r2SCAN run on Fe4Ni5Pt3 (P-1) finished: convex hull distance ΔE_hull = 81 meV per atom, energy of cohesion = 5.08 eV per atom, electronic density of states at the Fermi level N(E_F) = 0.73 per eV per atom, unrenormalised electronic heat capacity coefficient = 20.8 mJ/(mol K²), mass per unit volume = 12.29 g/cm^3, DFT+SOC formation energy = -0.159 eV per atom
PBEsol+DMFT run on SrCoNiP2 (F222), I-4m2 configuration finished: coefficient of the T-linear term in the electronic heat capacity = 12.115 mJ/(mol K²)
PET-MAD, harmonic, on a structure that the potential relaxed and DFT didn't run on InNbO3 (Pca21) finished: first phononic band gap edge ratio from a machine-learned interatomic potential (upper/lower, 1 when there is no gap) = 1.08, zero-point vibrational energy (ZPVE) from a machine-learning interatomic potential = 55.7 meV per atom, S_vib (298 K, MLIP) = 127.0 J/(mol K)
r2SCAN+rVV10 run on PtGeS3 (C2/m) finished: constant-volume heat capacity (Cv, 50 K) = 28.5 J/(mol K), constant-volume heat capacity (Cv, 100 K) = 58.0 J/(mol K), constant-volume heat capacity (Cv, 200 K) = 95.0 J/(mol K), constant-volume heat capacity (Cv, 298 K) = 109.0 J/(mol K), constant-volume heat capacity (Cv, 600 K) = 120.5 J/(mol K), constant-volume heat capacity (Cv, 1000 K) = 123.0 J/(mol K)
r2SCAN+rVV10 run on TlCl2 (I4_1/a) finished: constant-volume heat capacity (Cv, 50 K) = 41.7 J/(mol K), constant-volume heat capacity (Cv, 100 K) = 57.9 J/(mol K), constant-volume heat capacity (Cv, 200 K) = 69.0 J/(mol K), constant-volume heat capacity (Cv, 298 K) = 72.0 J/(mol K), constant-volume heat capacity (Cv, 600 K) = 74.1 J/(mol K), constant-volume heat capacity (Cv, 1000 K) = 74.7 J/(mol K)
PBEsol+DMFT run on Mg8CuAuO10 (P4/m) finished: coefficient of the T-linear term in the electronic heat capacity = 26.36 mJ/(mol K²)
r2SCAN run on TaNi4Al3 (R-3m) finished: convex hull distance ΔE_hull = 46 meV per atom, energy of cohesion = 5.20 eV per atom, electronic density of states at the Fermi level N(E_F) = 0.51 per eV per atom, unrenormalised electronic heat capacity coefficient = 9.60 mJ/(mol K²), mass per unit volume = 8.25 g/cm^3, DFT+SOC formation energy = -0.537 eV per atom
r2SCAN+U run on Rb4NaNi3F12 (Im-3m) finished: convex hull distance ΔE_hull = 20 meV per atom, electronic density of states at the Fermi level N(E_F) = 0.23 per eV per atom, unrenormalised electronic heat capacity coefficient = 11.0 mJ/(mol K²), mass per unit volume = 4.58 g/cm^3
PBEsol+DMFT run on Zn3CoN (P4/mmm), -2% uniaxial strain along [001] finished: coefficient of the T-linear term in the electronic heat capacity = 9.485 mJ/(mol K²)
r2SCAN run on Rb2CaNp3O12 (C2/m) finished: convex hull distance ΔE_hull = 73 meV per atom, energy of cohesion = 5.59 eV per atom, electronic density of states at the Fermi level N(E_F) = 0.59 per eV per atom, unrenormalised electronic heat capacity coefficient = 25.0 mJ/(mol K²), mass per unit volume = 5.52 g/cm^3, DFT+SOC formation energy = -2.828 eV per atom
PET-OMAD-S (machine-learned potential) run on CsCl-type YAg finished: α_V/3 (300 K) = 16.34 10⁻⁶/K, overall Grueneisen parameter (T = 300 K) = 1.879, isobaric heat capacity at 300 K = 50.22 J/(mol K), S_298.15 = 91.92 J/(mol K)
r2SCAN run on FeNi3Rh (P1) finished: convex hull distance ΔE_hull = 50 meV per atom, energy of cohesion = 4.87 eV per atom, electronic density of states at the Fermi level N(E_F) = 0.82 per eV per atom, unrenormalised electronic heat capacity coefficient = 9.65 mJ/(mol K²), mass per unit volume = 9.57 g/cm^3